TiCrO3 (R3c) / PBE / unit cell volume (hexagonal axes, Z = 6) 302.9 Å³
Zn3SnSe5 (P3m1) / r2SCAN+rVV10 / unit cell volume 1704 Å³ / number of atoms in the cell 72
MgAl2SnAs4 (I-4) / r2SCAN / unit cell volume 400.6 Å³ / number of formula units Z 2 / volume per atom 25.04 Å³
GeNb2O6 (R3) / r2SCAN / unit cell volume (hexagonal axes) 1105 Å³ / number of atoms in the cell 81
W2Pt3Pd (Pmm2) / PET-OMAD-S (machine-learned potential) / unit cell volume (Z = 1) 89.18 Å³
K2HoPuO6 (Fm-3m) / r2SCAN / unit cell volume 604.8 Å³ / number of atoms in the cell 40
LiB2O3F (R3) / r2SCAN / unit cell volume (hexagonal axes) 232.1 Å³ / number of atoms in the cell 21
KLi2As (Pmmn) / r2SCAN / unit cell volume 186.1 Å³ / number of formula units Z 2